α-ZrSi in Pnma by RPBE => unit cell volume 144.3 Å³, number of atoms in the cell 8
B2 ScPt by r2SCAN => volume of the conventional unit cell (2 atoms) 35.62 Å³
trigonal sodium chromium disulfide (NaCrS2) in P-3m1 by revTPSS => conventional cell volume (4 atoms) 71.71 Å³
trigonal sodium hexafluorostannate (Na2SnF6) in P-31m by MS-B86bl => unit cell volume (Z = 1) 132.1 Å³